DFT results

orthorhombic La3BiO4Br4 in No. 25 | r2SCAN+rVV10 | calculated band-gap energy: 3.9 eV
tetragonal NaCdP in No. 129 | r2SCAN+rVV10 | calculated Kane energy at the minimum direct band gap: 5.00 eV
tetragonal Ba4Sr3V2O11 in No. 139 | r2SCAN+U+rVV10 (remark: the magnetic order is undecided) | site magnetic moment (max.): 0.85 μ_B | Js: 0.07 T | absolute value of the spin polarization at EF: 100 % | ferromagnetic stabilization energy relative to the lowest competing magnetic order: 0.0 meV per magnetic atom
Li2NiGe2 in I41/amd | r2SCAN | net spin moment: 0.0 μB per atom
V2Si2O9 in P3m1, neutral O vacancy | r2SCAN | change in total cell magnetization due to one vacancy: 2 μ_B
orthorhombic IrSbSe in No. 31 | r2SCAN with spin-orbit coupling | energy gap from the r2SCAN meta-GGA with spin-orbit interaction: 0.33 eV
NaVO3 in R-3 | PBEsol | ΔEf: -2.3 eV per atom; vs experimental value: NaVO3 (C2/c): formation enthalpy -2.3751 eV/atom (298 K)
La2CuGe2 in C2/m | r2SCAN | average volume per atom: 24 Å^3/atom
cubic ZnTe in No. 216, under 3 GPa | PBEsol | K0: 64 GPa; vs experimental value: ZnTe (F-43m) at ambient pressure: bulk modulus 50.9 GPa
CuPS3 in C2221 | r2SCANh | ΔEf: -0.3 eV per atom
RbNbF6 in P42/mmc | PBE | density: 1.57 g cm⁻³ | signed distance to the hull of all other phases (positive above): 46 meV/atom | E_coh per atom: 4.98 eV per atom
zinc-doped CuGaSe2 with a dopant concentration of 10^20.7 cm⁻³, grown at 950 °C with anion and copper shares of 1 and 1 respectively | VASP (PBEsol) | log₁₀(p/cm⁻³): 21.07 | acceptor level above the valence band maximum: 0.0408 eV | log10 of the compensating charge density in e/cm³: 20.16 | supersaturation Δμ: -0.307 eV